Formula	Method	Remark	Result
PbF2 (111)/Ag (111) interface	r2SCAN+rVV10	this method failed a lab check: a work of adhesion's change between two substrates	work of separation W_sep 0.560 J/m^2; work of adhesion (capped at twice the metal surface energy) 0.557 J/m^2; contact angle 123 deg
InGaZnO4 (11-20) (R3m)/RuSb2 (010) (Pnnm) junction	r2SCAN+rVV10	-	work of separation W_sep 0.786 J/m^2; shortest interatomic distance across the interface 2.03 Å; interface dipole barrier -0.0925 eV